DFT results

Task: estimate the MGGAC result for La4Sb3Bi [I4/mmm] (remark: doubtful: the average over energy may be far from the value at the Fermi level itself, and can even change the other way).
Answer: density of states within about 0.4 eV of the Fermi level 0.092 states/eV per atom

Task: estimate the r2SCAN result for In3 N2 Sb1 [P31m] (-1% uniaxial strain along [0001]).
Answer: density of states within about 0.4 eV of the Fermi level 0.193 states/eV per atom, energy relative to the unstrained cell 0.838 meV/atom and uniaxial stress, positive in tension -1.254 GPa

Q: What does r²SCAN+D3(BJ) give for a neutral Pt interstitial in Sr2RuPt3Ge4 [P-4m2] (30-atom cell)?
A: The density of states within about 0.4 eV of the Fermi level is 0.362 states/eV per atom.

Q: What does PBEsol give for Cr1 Os5 V6 [Immm]?
A: The density of states within about 0.4 eV of the Fermi level is 1.017 states/eV per atom, the shear modulus (Hill average) is 138.7 GPa, the Young's modulus (Hill average) is 361.2 GPa, the highest zone-centre vibration of the computed cell is 310.2 cm⁻¹, the Poisson's ratio (Hill average) is 0.303 and the longitudinal speed of sound in a polycrystal is 5.954 km/s.

Task: estimate the MS-B86bl result for Sn_Bi in Bi1 In1 Pt5 [P4/mmm] (1 in 4).
Answer: density of states within about 0.4 eV of the Fermi level 0.393 states/eV per atom

Q: What does PBEsol give for neutral Vac_O (next to 1 Ni and 1 Sb) in Ba3 Ni1 O9 Sb2 [P-3m1] (30-atom cell) (remark: doubtful: the moment doesn't fit the electron count, so bands are partly filled on this k-mesh)?
A: The density of states within about 0.4 eV of the Fermi level is 0.184 states/eV per atom, the spin polarisation near the Fermi level is -46.76 %, the net spin moment of the cell is 3.308 μB and the largest spin moment on one atom is 1.533 μB.

Task: estimate the r2SCAN result for Au1 Hg1 Ni10 [C2/m] (+2.25% shear strain between [010] and [100]).
Answer: density of states within about 0.4 eV of the Fermi level 1.044 states/eV per atom, spin polarisation near the Fermi level -68.92 % and largest spin moment on one atom 0.758 μB

Q: What does rev-vdW-DF2 give for Rb2NbF6 [P-3m1]?
A: The density of states within about 0.4 eV of the Fermi level is 0.886 states/eV per atom.

Q: What does r2SCAN give for neutral Au_Ga in Au6 Cu2 Ga1 [C2/m] (36-atom cell)?
A: The density of states within about 0.4 eV of the Fermi level is 0.274 states/eV per atom.

Q: What does LDA give for a neutral H interstitial in Nb6WIr [Amm2] (32-atom cell)?
A: The density of states within about 0.4 eV of the Fermi level is 0.656 states/eV per atom.

Q: What does r²SCAN+SOC give for Pt substituting for Si in Nb5Si3 [P63/mcm] (8.33% Pt)?
A: The density of states within about 0.4 eV of the Fermi level is 0.636 states/eV per atom.

Q: What does PBEsol give for C1 Ge13 [I-4m2] (+2% biaxial strain in the (001) plane, other dimensions held)?
A: The density of states within about 0.4 eV of the Fermi level is 0.118 states/eV per atom, the energy relative to the unstrained cell is 8.699 meV/atom and the mean in-plane stress, positive in tension is 3.126 GPa.

Q: What does r2SCAN give for Ni1 Pt2 Zn1 [P4/mmm] (remark: doubtful: the cells may be in different spin or electronic states, so their differences needn't come from the stated change)?
A: The density of states within about 0.4 eV of the Fermi level is 0.889 states/eV per atom.

Task: estimate the rev-vdW-DF2 result for Mo1 Nb2 S8 Ta1 [P-6m2] (+4.5% uniaxial strain along [1-100]).
Answer: density of states within about 0.4 eV of the Fermi level 0.535 states/eV per atom, energy relative to the unstrained cell 18.69 meV/atom and uniaxial stress, positive in tension 7.006 GPa

Q: What does r2SCAN give for a neutral Ir vacancy in CaYIr2Ga [C2] (35-atom cell)?
A: The density of states within about 0.4 eV of the Fermi level is 0.487 states/eV per atom.

Q: What does r²SCAN+SOC give for Cl substituting for C (site 2 of 2) in Ta5Ga2C3 [R-3m] (16.7% Cl)?
A: The density of states within about 0.4 eV of the Fermi level is 0.339 states/eV per atom.

Task: estimate the BEEF-vdW result for Co4 Fe1 Ni8 [C2/m].
Answer: density of states within about 0.4 eV of the Fermi level 1.101 states/eV per atom, spin polarisation near the Fermi level -67.82 % and largest spin moment on one atom 2.654 μB

Task: estimate the GAM result for P_C in C1 Y5 [R-3m] (1 in 4).
Answer: density of states within about 0.4 eV of the Fermi level 1.312 states/eV per atom

Task: estimate the HSE06 result for In4PAs3 [R-3m].
Answer: density of states within about 0.4 eV of the Fermi level 0.405 states/eV per atom

Q: What does HISS give for η2-AlCu?
A: The density of states within about 0.4 eV of the Fermi level is 0.165 states/eV per atom.

Task: estimate the HSE06 result for Ag5 Al7 [Pm].
Answer: density of states within about 0.4 eV of the Fermi level 0.272 states/eV per atom

Task: estimate the PBEsol result for Mg2Zn3Al [R-3m].
Answer: density of states within about 0.4 eV of the Fermi level 0.324 states/eV per atom

Task: estimate the HSE06 result for neutral Vac_Ti (site 3 of 3) in Ni2 P3 Ti4 [Amm2] (36-atom cell).
Answer: density of states within about 0.4 eV of the Fermi level 0.407 states/eV per atom

Task: estimate the AM05 result for N_C in C1 Ru2 Y1 Zn2 [P4/mmm] (1 in 4).
Answer: density of states within about 0.4 eV of the Fermi level 0.432 states/eV per atom

Q: What does r2SCAN give for Cr4 V3 [R-3] (at 5 GPa)?
A: The density of states within about 0.4 eV of the Fermi level is 0.839 states/eV per atom.

Task: estimate the PBEsol result for Cd_Zr in beta-zirconium monosilicide (8.33% Cd).
Answer: density of states within about 0.4 eV of the Fermi level 0.389 states/eV per atom

Q: What does vdW-DF3-opt2 give for Pd2 V1 [Immm]?
A: The density of states within about 0.4 eV of the Fermi level is 0.854 states/eV per atom.

Q: What does r2SCAN give for neutral C_i in Ni2 W1 [P6/mmm] (36-atom cell) (remark: doubtful)?
A: The density of states within about 0.4 eV of the Fermi level is 0.658 states/eV per atom.

Task: estimate the PBEsol result for neutral Vac_Ga (site 2 of 3) in Ca4 Ga3 Mg1 [P4/mmm] (32-atom cell).
Answer: density of states within about 0.4 eV of the Fermi level 0.519 states/eV per atom

Task: estimate the PBEsol result for O10 P3 Pb2 [Cm].
Answer: density of states within about 0.4 eV of the Fermi level 0.307 states/eV per atom

Q: What does r2SCAN give for Ir1 Mo3 Pt1 Ru1 [Amm2] (+2.4% uniaxial strain along [001], other dimensions held)?
A: The density of states within about 0.4 eV of the Fermi level is 0.777 states/eV per atom and the uniaxial stress, positive in tension is 10.03 GPa.

Task: estimate the MS-PBEl result for Al1 Cr4 Fe2 Ga1 [Pmmn] (-3% biaxial strain in the (010) plane).
Answer: density of states within about 0.4 eV of the Fermi level 0.682 states/eV per atom